First-principles data

PET-OMAD-S (machine-learned potential) gives Ta3Ir (space group Pm-3n, #223) a frequency of the lowest Γ-point optical mode (negative values denote imaginary frequencies) of 102.1 cm^-1, a directionally averaged linear coefficient of thermal expansion (CTE) at 300 K of 5.668 10⁻⁶/K, an overall Grueneisen parameter (T = 300 K) of 1.683, an isobaric heat capacity Cp at T = 300 K of 97.16 J/(mol K) and an entropy at 298.15 K of 151.48 J/(mol K).
DFT-PBEsol predicts that CaCd2Sb2 (space group P-3m1, #164) has a frequency of the lowest Γ-point optical mode (negative values denote imaginary frequencies) of 43.75 cm^-1, a directionally averaged linear coefficient of thermal expansion (CTE) at 300 K of 15.79 10⁻⁶/K, a CTE perpendicular to c at 300 K of 13.11 10⁻⁶/K, a linear thermal expansivity along c at 300 K of 21.14 10⁻⁶/K, an overall Grueneisen parameter (T = 300 K) of 1.464 and an isobaric heat capacity Cp at T = 300 K of 124.20 J/(mol K).
PET-OMAD-S (machine-learned potential) gives Sc3ZrO (space group Pm-3m, #221) a frequency of the lowest Γ-point optical mode (negative values denote imaginary frequencies) of 189.4 cm^-1, a directionally averaged linear coefficient of thermal expansion (CTE) at 300 K of 10.21 10⁻⁶/K, an overall Grueneisen parameter (T = 300 K) of 1.238, an isobaric heat capacity Cp at T = 300 K of 115.70 J/(mol K) and an entropy at 298.15 K of 145.40 J/(mol K).
PET-OMAD-S (machine-learned potential) gives Mo2RhNi (space group P4/mmm, #123) a frequency of the lowest Γ-point optical mode (negative values denote imaginary frequencies) of 143.9 cm^-1, a directionally averaged linear coefficient of thermal expansion (CTE) at 300 K of 9.043 10⁻⁶/K, an overall Grueneisen parameter (T = 300 K) of 2.335, an isobaric heat capacity Cp at T = 300 K of 95.64 J/(mol K) and an entropy at 298.15 K of 122.96 J/(mol K).